Simulation summary

crystal, space group, observed, method, result
La3S4, I-43d, "cohesive energy = 971.2 kcal/mol, density = 5.44 g/cm³ (x-ray)", r2SCAN meta-GGA, ΔE_hull 25 meV atom⁻¹; cohesive energy per atom 5.84 eV/atom; DOS(EF) 0.94 per eV per atom; Sommerfeld constant without mass enhancement 15.47 mJ/(mol K²); mass density 5.39 g/cm3
monoclinic YLaSr₂Se₄, No. 10, -, r2SCAN+rVV10, ΔE_hull 47 meV atom⁻¹; cohesive energy per atom 5.14 eV/atom; DOS(EF) 0.40 per eV per atom; Sommerfeld constant without mass enhancement 7.60 mJ/(mol K²); mass density 5.38 g/cm3
CsCl-type RhSc, -, Sommerfeld coefficient = 1.57 mJ/(mol K²) (CsCl type), r2SCAN meta-GGA, ΔE_hull 0.0 meV atom⁻¹; cohesive energy per atom 5.81 eV/atom; DOS(EF) 0.27 per eV per atom; Sommerfeld constant without mass enhancement 1.28 mJ/(mol K²); mass density 7.42 g/cm3
ScFeGa, C2/m, -, r2SCAN meta-GGA, ΔE_hull 141 meV atom⁻¹; cohesive energy per atom 4.16 eV/atom; DOS(EF) 0.65 per eV per atom; Sommerfeld constant without mass enhancement 4.59 mJ/(mol K²); mass density 5.67 g/cm3
tetragonal FeMoTa₆, No. 139, -, r2SCAN meta-GGA, ΔE_hull 37 meV atom⁻¹; cohesive energy per atom 7.31 eV/atom; DOS(EF) 0.68 per eV per atom; Sommerfeld constant without mass enhancement 12.88 mJ/(mol K²); mass density 15.29 g/cm3; SOC-corrected formation energy -0.059 eV/atom
Hf3Ti4, P63/m, -, r2SCAN meta-GGA, ΔE_hull 50 meV atom⁻¹; cohesive energy per atom 5.37 eV/atom; DOS(EF) 0.89 per eV per atom; Sommerfeld constant without mass enhancement 14.63 mJ/(mol K²); mass density 8.85 g/cm3; SOC-corrected formation energy 0.032 eV/atom
La6Rh2Ir, P21/c, -, r2SCAN meta-GGA, ΔE_hull 37 meV atom⁻¹; cohesive energy per atom 5.22 eV/atom; DOS(EF) 1.03 per eV per atom; Sommerfeld constant without mass enhancement 21.78 mJ/(mol K²); mass density 7.30 g/cm3; SOC-corrected formation energy -0.592 eV/atom
trigonal RhBa₂C₂, No. 164, -, r2SCAN meta-GGA, ΔE_hull 0.0 meV atom⁻¹; cohesive energy per atom 5.23 eV/atom; DOS(EF) 0.81 per eV per atom; Sommerfeld constant without mass enhancement 9.60 mJ/(mol K²); mass density 5.66 g/cm3
triclinic TcAg₂CsBr₈, No. 2, -, r2SCAN+rVV10, ΔE_hull 53 meV atom⁻¹; cohesive energy per atom 2.87 eV/atom; DOS(EF) 0.32 per eV per atom; Sommerfeld constant without mass enhancement 9.2 mJ/(mol K²); mass density 4.78 g/cm3
tetragonal InZn₂Rh₅Y₂, No. 127, -, r2SCAN meta-GGA, ΔE_hull 34 meV atom⁻¹; cohesive energy per atom 4.74 eV/atom; DOS(EF) 0.56 per eV per atom; Sommerfeld constant without mass enhancement 13.2 mJ/(mol K²); mass density 9.25 g/cm3
trigonal AuPd₂Te₆, No. 162, -, r2SCAN+rVV10, ΔE_hull 6 meV atom⁻¹; cohesive energy per atom 3.33 eV/atom; DOS(EF) 0.55 per eV per atom; Sommerfeld constant without mass enhancement 11.70 mJ/(mol K²); mass density 8.72 g/cm3; SOC-corrected formation energy -0.246 eV/atom
monoclinic La₆GeP₂S₃, No. 12, -, r2SCAN+rVV10, ΔE_hull 11 meV atom⁻¹; cohesive energy per atom 5.86 eV/atom; DOS(EF) 0.32 per eV per atom; Sommerfeld constant without mass enhancement 9.0 mJ/(mol K²); mass density 5.44 g/cm3
rhombohedral Np₃CeK₃S₈, No. 166, -, r2SCAN+rVV10, ΔE_hull 25 meV atom⁻¹; cohesive energy per atom 5.07 eV/atom; DOS(EF) 0.56 per eV per atom; Sommerfeld constant without mass enhancement 19.8 mJ/(mol K²); mass density 4.77 g/cm3; SOC-corrected formation energy -1.912 eV/atom
monoclinic PtY₂GeSi, No. 12, -, r2SCAN meta-GGA, ΔE_hull 25 meV atom⁻¹; cohesive energy per atom 5.63 eV/atom; DOS(EF) 0.54 per eV per atom; Sommerfeld constant without mass enhancement 6.40 mJ/(mol K²); mass density 7.73 g/cm3; SOC-corrected formation energy -1.135 eV/atom
tetragonal GaCuHfGe, No. 129, -, r2SCAN meta-GGA, ΔE_hull 57 meV atom⁻¹; cohesive energy per atom 4.62 eV/atom; DOS(EF) 0.42 per eV per atom; Sommerfeld constant without mass enhancement 4.00 mJ/(mol K²); mass density 9.89 g/cm3; SOC-corrected formation energy -0.375 eV/atom
Hf3Zr3IrSb2, P-62m, -, r2SCAN meta-GGA, ΔE_hull 0.0 meV atom⁻¹; cohesive energy per atom 6.15 eV/atom; DOS(EF) 0.60 per eV per atom; Sommerfeld constant without mass enhancement 12.69 mJ/(mol K²); mass density 10.68 g/cm3; SOC-corrected formation energy -0.776 eV/atom
orthorhombic Sn₂Mg₃CuS₈, No. 44, -, r2SCAN meta-GGA, ΔE_hull 64 meV atom⁻¹; cohesive energy per atom 3.71 eV/atom; DOS(EF) 0.36 per eV per atom; Sommerfeld constant without mass enhancement 11.8 mJ/(mol K²); mass density 3.60 g/cm3; SOC-corrected formation energy -0.913 eV/atom
monoclinic PaCa₂NaSe₄, No. 10, -, r2SCAN+rVV10, ΔE_hull 45 meV atom⁻¹; cohesive energy per atom 4.79 eV/atom; DOS(EF) 0.16 per eV per atom; Sommerfeld constant without mass enhancement 3.04 mJ/(mol K²); mass density 5.26 g/cm3; SOC-corrected formation energy -1.878 eV/atom
monoclinic Ni₆Co₂W, No. 12, -, r2SCAN meta-GGA, ΔE_hull 95 meV atom⁻¹; cohesive energy per atom 4.99 eV/atom; DOS(EF) 0.97 per eV per atom; Sommerfeld constant without mass enhancement 20.52 mJ/(mol K²); mass density 10.93 g/cm3; SOC-corrected formation energy 0.052 eV/atom
tetragonal Sn₂Pd₂Ca, No. 129, -, r2SCAN meta-GGA, ΔE_hull 11 meV atom⁻¹; cohesive energy per atom 4.06 eV/atom; DOS(EF) 0.43 per eV per atom; Sommerfeld constant without mass enhancement 5.10 mJ/(mol K²); mass density 7.31 g/cm3; SOC-corrected formation energy -0.692 eV/atom
Zr2InN, Cmcm, "Zr2InN (hexagonal, P63/mmc): density = 7.53 g/cm³ (X-ray density)", r2SCAN meta-GGA, ΔE_hull 79 meV atom⁻¹; cohesive energy per atom 5.79 eV/atom; DOS(EF) 0.56 per eV per atom; Sommerfeld constant without mass enhancement 5.24 mJ/(mol K²); mass density 7.50 g/cm3
orthorhombic InCo₂Y₂, No. 71, -, r2SCAN meta-GGA, ΔE_hull 98 meV atom⁻¹; cohesive energy per atom 4.27 eV/atom; DOS(EF) 0.77 per eV per atom; Sommerfeld constant without mass enhancement 9.10 mJ/(mol K²); mass density 6.62 g/cm3
DyCd3, Cmcm, -, r2SCAN meta-GGA, ΔE_hull 0.0 meV atom⁻¹; DOS(EF) 0.44 per eV per atom; Sommerfeld constant without mass enhancement 4.12 mJ/(mol K²); mass density 8.97 g/cm3
cubic PdFe₂, No. 227, -, r2SCAN meta-GGA, ΔE_hull 73 meV atom⁻¹; cohesive energy per atom 4.49 eV/atom; DOS(EF) 0.48 per eV per atom; Sommerfeld constant without mass enhancement 3.39 mJ/(mol K²); mass density 9.25 g/cm3
rhombohedral AlZn₈Cu₆, No. 148, -, r2SCAN meta-GGA, ΔE_hull 75 meV atom⁻¹; cohesive energy per atom 2.65 eV/atom; DOS(EF) 0.32 per eV per atom; Sommerfeld constant without mass enhancement 11.2 mJ/(mol K²); mass density 7.28 g/cm3
cubic Mg₃AgSe₄, No. 221, -, r2SCAN meta-GGA, ΔE_hull 22 meV atom⁻¹; cohesive energy per atom 3.37 eV/atom; DOS(EF) 0.16 per eV per atom; Sommerfeld constant without mass enhancement 3.04 mJ/(mol K²); mass density 5.02 g/cm3
tetragonal Fe₄YGe₆, No. 121, -, r2SCAN meta-GGA, ΔE_hull 108 meV atom⁻¹; cohesive energy per atom 4.31 eV/atom; DOS(EF) 0.09 per eV per atom; Sommerfeld constant without mass enhancement 2.4 mJ/(mol K²); mass density 7.35 g/cm3
cubic CoCr₂Ge, No. 216, -, r2SCAN meta-GGA, ΔE_hull 92 meV atom⁻¹; cohesive energy per atom 3.90 eV/atom; DOS(EF) 0.38 per eV per atom; Sommerfeld constant without mass enhancement 3.64 mJ/(mol K²); mass density 7.76 g/cm3
cubic Cu₃AgNa₄F₁₂, No. 204, -, r2SCAN+U, ΔE_hull 100 meV atom⁻¹; DOS(EF) 0.72 per eV per atom; Sommerfeld constant without mass enhancement 33.8 mJ/(mol K²); mass density 4.08 g/cm3
orthorhombic ScAuNaTe₃, No. 63, -, r2SCAN+rVV10, ΔE_hull 99 meV atom⁻¹; cohesive energy per atom 3.65 eV/atom; DOS(EF) 0.39 per eV per atom; Sommerfeld constant without mass enhancement 5.46 mJ/(mol K²); mass density 6.58 g/cm3; SOC-corrected formation energy -0.869 eV/atom
tetragonal VMg₃₀CuO₃₂, No. 123, -, r2SCAN+U, ΔE_hull 33 meV atom⁻¹; DOS(EF) 0.14 per eV per atom; Sommerfeld constant without mass enhancement 21.8 mJ/(mol K²); mass density 3.77 g/cm3
monoclinic ordered La₃SiTe₁.₅S₀.₅, No. 12, -, r2SCAN+rVV10, ΔE_hull 19 meV atom⁻¹; cohesive energy per atom 5.45 eV/atom; DOS(EF) 0.39 per eV per atom; Sommerfeld constant without mass enhancement 5.52 mJ/(mol K²); mass density 5.77 g/cm3; SOC-corrected formation energy -1.647 eV/atom